Cs3B6H12Se4Br (space group P63mc), Be on B's site, site 6c at 0.44 0.56 0.67 by DD-RSH-CAM → ε(1+/1-) − E$_v$ 3.25 eV, E$_c$ − ε(1+/1-) 3.88 eV